DFT results

We ran r2SCAN on Cs2Te2O5 in Amm2 and found that its volume of the conventional unit cell (Z = 2) is 402.7 Å³.

We ran r²SCAN+rVV10 on AuPt2Sb2Te4 in P-3m1 and found that its cell volume is 222.2 Å³ and its number of formula units Z is 1.

We ran r2SCAN on PtW3 in P6_3/mmc and found that its volume of the unit cell is 125.8 Å³, its number of atoms in the cell is 8 and its volume per atom is 15.72 Å³.

When Sr3Ca2SnS6 in P1 is calculated with r2SCAN, the unit cell volume (24 atoms) is 619.0 Å³.

When Hg3S2Se in Cm is calculated with PBE+D3, the volume of the conventional unit cell (24 atoms) is 651.5 Å³.

We ran PBEsol on Mn4HfCaSi4 in C2/m and found that its cell volume V (Z = 2) is 290.6 Å³ and its volume per atom is 14.53 Å³.

We ran MS1 on Ni2CoFe in P4/mmm and found that its volume of the conventional unit cell (4 atoms) is 43.17 Å³ and its volume per atom is 10.79 Å³.

When PtIn in P63/mmc is calculated with CHGNet 0.3.0 (machine-learned potential), the volume of the conventional unit cell (4 atoms) is 82.65 Å³ and the volume per atom is 20.66 Å³.

We ran HSE06 on Fr2Se in Fm-3m and found that its conventional cell volume (Z = 4) is 635.7 Å³ and its volume per atom is 52.98 Å³.

We ran vdW-DF-cx on MgCl2 in Pnma and found that its conventional cell volume (12 atoms) is 264.5 Å³.

We ran GFN1-xTB (tight binding) on In5N4P in R3m and found that its unit cell volume (hexagonal axes, Z = 3) is 572.7 Å³.

We ran r2SCAN on SmCN2 in R-3m and found that its unit-cell volume (hexagonal axes) is 177.6 Å³ and its number of formula units Z is 3.

We ran r²SCAN-L on InRu4Lu5 in P4/mmm and found that its unit cell volume (10 atoms) is 198.7 Å³ and its volume per atom is 19.87 Å³.

We ran SevenNet-0+D3(BJ) (machine-learned potential) on InAl2As2Sb in Pm and found that its cell volume (Z = 2) is 315.2 Å³.

We ran MACE-MPA-0 (machine-learned potential) on fluorite-type CoSi2 and found that its conventional cell volume (Z = 4) is 155.6 Å³.

When BiNbLi2O6 in R3 is calculated with optB88-vdW, the conventional cell volume (hexagonal axes) is 367.3 Å³, the number of atoms in the cell is 30 and the volume per atom is 12.24 Å³.

We ran r2SCAN on RhKCs2OF5 in I4mm and found that its volume of the unit cell is 372.8 Å³, its number of formula units Z is 2 and its volume per atom is 18.64 Å³.

We ran r²SCAN+D4 on CaBr2 in R-3m and found that its cell volume V (hexagonal axes) is 294.8 Å³ and its number of atoms in the cell is 9.

We ran PBEsol on In2PAs in P-4m2 and found that its unit cell volume is 109.2 Å³ and its number of formula units Z is 1.

When ZnPb3S4 in Amm2 is calculated with PBEsol, the volume of the unit cell is 372.0 Å³, the number of formula units Z is 2 and the volume per atom is 23.25 Å³.

We ran PET-OMAD-S (machine-learned potential) on ScCu4Ga in Cmmm and found that its volume of the conventional unit cell (12 atoms) is 166.3 Å³.

When CrCoLi2O4 in P3m1 is calculated with r²SCAN+U, the cell volume V is 67.28 Å³ and the number of formula units Z is 1.

When CsCl-type WTa is calculated with revTPSS, the unit cell volume (2 atoms) is 32.98 Å³ and the volume per atom is 16.49 Å³.

When TiZr2HfN4 in P4mm is calculated with MACE-MPA-0 (machine-learned potential), the unit cell volume is 92.38 Å³, the number of atoms in the cell is 8 and the volume per atom is 11.55 Å³.